r²SCAN run on CaAg₂ZrF₈ (Pmmm) finished: silver electric field gradient (V_zz) = -4.46 ×10²¹ V/m², Ag-site field-gradient asymmetry parameter = 0.91, calcium electric field gradient (V_zz) = -3.48 ×10²¹ V/m², Ca-site field-gradient asymmetry parameter = 0.76, magnitude of the Ca quadrupole coupling constant = 3.44 MHz, highest-frequency Ca NQR line = 0.692 MHz
r²SCAN run on SrPd₅As₃ (Cmcm) finished: strontium electric field gradient (V_zz) = 1.75 ×10²¹ V/m², Sr-site field-gradient asymmetry parameter = 0.29, magnitude of the Sr quadrupole coupling constant = 12.9 MHz, highest-frequency Sr NQR line = 2.13 MHz
r²SCAN run on Ca₃Ag₈Bi (R3m) finished: bismuth electric field gradient (V_zz) = -2.37 ×10²¹ V/m², Bi-site field-gradient asymmetry parameter = 0.00, magnitude of the Bi quadrupole coupling constant = 24.2 MHz, highest-frequency Bi NQR line = 4.03 MHz
r²SCAN run on La3Ni8Sn (R3m) finished: tin electric field gradient (V_zz) = 0.66 ×10²¹ V/m², Sn-site field-gradient asymmetry parameter = 0.00
r²SCAN+U run on NiGa₂VO₆ (C2/c) finished: nickel electric field gradient (V_zz) = -1.11 ×10²¹ V/m², Ni-site field-gradient asymmetry parameter = 0.63, magnitude of the Ni quadrupole coupling constant = 4.35 MHz, highest-frequency Ni NQR line = 2.32 MHz, gallium electric field gradient (V_zz) = -2.80 ×10²¹ V/m², Ga-site field-gradient asymmetry parameter = 0.65
r²SCAN+rVV10 run on C₃H₁₂B₅NO₁₀ (P1̄) finished: nitrogen electric field gradient (V_zz) = 2.22 ×10²¹ V/m², N-site field-gradient asymmetry parameter = 0.54, magnitude of the N quadrupole coupling constant = 1.10 MHz, highest-frequency N NQR line = 0.972 MHz
r²SCAN+U run on Ba3MgPu2O9 (P-3m1) finished: magnesium electric field gradient (V_zz) = 0.028 ×10²¹ V/m², Mg-site field-gradient asymmetry parameter = 0.00, magnitude of the Mg quadrupole coupling constant = 0.135 MHz, highest-frequency Mg NQR line = 0.041 MHz
r²SCAN run on PtSi₆₄ (P4̄3m) finished: platinum electric field gradient (V_zz) = 0.00 ×10²¹ V/m²
r²SCAN run on Bi₂TiO₅ (Pnma) finished: titanium electric field gradient (V_zz) = -3.55 ×10²¹ V/m², Ti-site field-gradient asymmetry parameter = 0.55, magnitude of the Ti quadrupole coupling constant = 21.2 MHz, highest-frequency Ti NQR line = 4.41 MHz
r²SCAN run on CsBa₂Ni₂H₁₁ (I4/mmm) finished: cesium electric field gradient (V_zz) = 0.93 ×10²¹ V/m², Cs-site field-gradient asymmetry parameter = 0.00, magnitude of the Cs quadrupole coupling constant = 0.077 MHz, highest-frequency Cs NQR line = 0.017 MHz, barium electric field gradient (V_zz) = 0.92 ×10²¹ V/m², Ba-site field-gradient asymmetry parameter = 0.00
r²SCAN run on LaCu₂ScO₂Se₂ (P4mm) finished: oxygen electric field gradient (V_zz) = -2.71 ×10²¹ V/m², O-site field-gradient asymmetry parameter = 0.74, magnitude of the O quadrupole coupling constant = 1.68 MHz, highest-frequency O NQR line = 0.463 MHz
r²SCAN+U run on MgMnSbO6 (P-31c) finished: oxygen electric field gradient (V_zz) = -5.55 ×10²¹ V/m², O-site field-gradient asymmetry parameter = 0.72, magnitude of the O quadrupole coupling constant = 3.44 MHz, highest-frequency O NQR line = 0.951 MHz